AlBe<sub>4</sub>Pd (No. 216) / DFT (r2SCAN) / interband part of Im ε(ω) at a photon energy of 0.5 eV: 0.00 / interband part of Im ε(ω) at a photon energy of 0.75 eV: 0.00 / interband part of Im ε(ω) at a photon energy of 1 eV: 1.3 / interband part of Im ε(ω) at a photon energy of 1.25 eV: 6.7 / interband part of Im ε(ω) at a photon energy of 1.5 eV: 7.4 / interband part of Im ε(ω) at a photon energy of 2 eV: 9.8
Mn<sub>2</sub>TiV (No. 123) / DFT (r2SCAN) / interband part of Im ε(ω) at a photon energy of 0.5 eV: 52 / interband part of Im ε(ω) at a photon energy of 0.75 eV: 55 / interband part of Im ε(ω) at a photon energy of 1 eV: 38 / interband part of Im ε(ω) at a photon energy of 1.25 eV: 26 / interband part of Im ε(ω) at a photon energy of 1.5 eV: 25 / interband part of Im ε(ω) at a photon energy of 2 eV: 19
Ba<sub>2</sub>Pd<sub>4</sub>Sb<sub>3</sub>Zn (No. 115) / DFT (r2SCAN) / interband part of Im ε(ω) at a photon energy of 0.5 eV: 53 / interband part of Im ε(ω) at a photon energy of 0.75 eV: 24 / interband part of Im ε(ω) at a photon energy of 1 eV: 22 / interband part of Im ε(ω) at a photon energy of 1.25 eV: 20 / interband part of Im ε(ω) at a photon energy of 1.5 eV: 18 / interband part of Im ε(ω) at a photon energy of 2 eV: 9.3
Cu<sub>4</sub>Ga<sub>3</sub>NiY<sub>2</sub> (No. 115) / DFT (r2SCAN) / interband part of Im ε(ω) at a photon energy of 3 eV: 6.1 / interband part of Im ε(ω) at a photon energy of 5 eV: 7.9
CoTi<sub>5</sub> (No. 63) / DFT (r2SCAN) / interband part of Im ε(ω) at a photon energy of 0.5 eV: 95 / interband part of Im ε(ω) at a photon energy of 0.75 eV: 62 / interband part of Im ε(ω) at a photon energy of 1 eV: 40 / interband part of Im ε(ω) at a photon energy of 1.25 eV: 36 / interband part of Im ε(ω) at a photon energy of 1.5 eV: 31 / interband part of Im ε(ω) at a photon energy of 2 eV: 24
GaSb<sub>6</sub>Zr<sub>10</sub> (No. 162) / DFT (r2SCAN) / interband part of Im ε(ω) at a photon energy of 3 eV: 13 / interband part of Im ε(ω) at a photon energy of 5 eV: 11
In<sub>2</sub>IrMg (No. 63) / DFT (r2SCAN) / interband part of Im ε(ω) at a photon energy of 0.5 eV: 60 / interband part of Im ε(ω) at a photon energy of 0.75 eV: 43 / interband part of Im ε(ω) at a photon energy of 1 eV: 31 / interband part of Im ε(ω) at a photon energy of 1.25 eV: 23 / interband part of Im ε(ω) at a photon energy of 1.5 eV: 20 / interband part of Im ε(ω) at a photon energy of 2 eV: 14
Au<sub>4</sub>La<sub>2</sub>Si<sub>3</sub>Zn (No. 115) / DFT (r2SCAN) / interband part of Im ε(ω) at a photon energy of 3 eV: 12 / interband part of Im ε(ω) at a photon energy of 5 eV: 7.5
As<sub>2</sub>Ca<sub>2</sub>Pd<sub>3</sub> (No. 12) / DFT (r2SCAN) / interband part of Im ε(ω) at a photon energy of 0.5 eV: 29 / interband part of Im ε(ω) at a photon energy of 0.75 eV: 33 / interband part of Im ε(ω) at a photon energy of 1 eV: 26 / interband part of Im ε(ω) at a photon energy of 1.25 eV: 14 / interband part of Im ε(ω) at a photon energy of 1.5 eV: 12 / interband part of Im ε(ω) at a photon energy of 2 eV: 13
B<sub>2</sub>Ru<sub>5</sub>ScZr<sub>2</sub> (No. 127) / DFT (r2SCAN) / interband part of Im ε(ω) at a photon energy of 3 eV: 22 / interband part of Im ε(ω) at a photon energy of 5 eV: 15
As<sub>2</sub>STi<sub>5</sub> (No. 55) / DFT (r2SCAN) / interband part of Im ε(ω) at a photon energy of 0.5 eV: 87 / interband part of Im ε(ω) at a photon energy of 0.75 eV: 52 / interband part of Im ε(ω) at a photon energy of 1 eV: 36 / interband part of Im ε(ω) at a photon energy of 1.25 eV: 31 / interband part of Im ε(ω) at a photon energy of 1.5 eV: 32 / interband part of Im ε(ω) at a photon energy of 2 eV: 20
Cu<sub>7</sub>S<sub>2</sub>Se<sub>2</sub> (No. 65) / DFT (r2SCAN) / interband part of Im ε(ω) at a photon energy of 3 eV: 6.4 / interband part of Im ε(ω) at a photon energy of 5 eV: 9.0